According to PBEsol, Ge2Zn2STe3 (space group P4/mmm, #123) has a unit-cell volume of 181.5 Å³, a number of formula units Z of 1 and a volume per atom of 22.69 Å³.
At the PET-OMat-S (machine-learned potential) level, AlCo3Mo2 (space group P4/mmm, #123) shows a unit-cell volume of 74.81 Å³, a number of formula units Z of 1 and a volume per atom of 12.47 Å³.
At the r2SCAN+rVV10 level, C (space group R-3m) shows a unit-cell volume (hexagonal axes, 12 atoms) of 107.6 Å³.
At the PBEsol level, GeHfO4 (space group P2_1/c, #14) shows a unit-cell volume (12 atoms) of 130.8 Å³ and a volume per atom of 10.90 Å³.
At the PBEsol level, GaAl3Ir4Ba8 (space group R3m, #160) shows a unit-cell volume (hexagonal axes, 48 atoms) of 1695 Å³.
According to r2SCAN, FeNb8 (space group Fmmm, #69) has a unit-cell volume of 622.1 Å³ and a number of atoms in the cell of 36.
According to r2SCAN, Li7Si2O10As (space group Pmn2_1, #31) has a unit-cell volume (Z = 2) of 403.6 Å³.
According to LDA, Ru5HfSi4 (space group P4/mmm, #123) has a unit-cell volume (Z = 1) of 129.0 Å³.
According to PBE+D3, GeSiO4 (space group Cmmm, #65) has a unit-cell volume of 106.2 Å³ and a number of formula units Z of 2.
At the HSE06 level, Al9PdAg5 (space group R3, #146) shows a unit-cell volume (hexagonal axes) of 783.4 Å³, a number of atoms in the cell of 45 and a volume per atom of 17.41 Å³.
At the r2SCAN level, MgNa2GeS4 (space group I-4, #82) shows a unit-cell volume of 380.6 Å³ and a number of atoms in the cell of 16.
At the revTPSS level, WTaSi2C4 (space group P3m1, #156) shows a unit-cell volume (Z = 1) of 94.66 Å³.
According to HSEsol, Ga2Cu2SeS3 (space group C2, #5) has a unit-cell volume (16 atoms) of 304.5 Å³.
At the rVV10 level, NS2O (space group P-1) shows a unit-cell volume (Z = 4) of 292.2 Å³.
According to r2SCAN+rVV10, SnSeO5 (space group C2/c, #15) has a unit-cell volume of 392.6 Å³, a number of formula units Z of 4 and a volume per atom of 14.02 Å³.
At the PET-OMAD-S (machine-learned potential) level, NbSi5C6 (space group P3m1, #156) shows a unit-cell volume of 131.4 Å³ and a number of formula units Z of 1.